Computed values

- YPt2Zn2 (I4/mmm): DFT (r2SCAN) E_form -0.89 eV atom⁻¹